- strontium indate in Fd$\bar{3}$m, No. 227, bands: hse06, direction: fastest, kelvin: 300, field: 300, length: 50: ensemble Monte Carlo (on r²SCAN's valleys corrected by HSE06) (remark: still rising where the simulation ends) electron peak velocity v$_{peak}$ 2.28 10⁷ cm/s
- InAlP2 in I-42d, bands: hse06, direction: fastest, kelvin: 300, field: 100, length: 50: ensemble Monte Carlo (on r²SCAN's valleys corrected by HSE06) electron peak velocity v$_{peak}$ 1.19 10⁷ cm/s, field required for 90% of maximum electron velocity 35 kV/cm, electron velocity roll-off from the peak field E$_{p}$ to 2E_p 9 %, electron drift velocity under an applied field of 100 kV/cm 1.14 10⁷ cm/s, average carrier energy for electrons under a 100 kV/cm applied field 0.228 eV, transient electron drift velocity averaged over the initial 50 nm at 100 kV/cm 1.43 10⁷ cm/s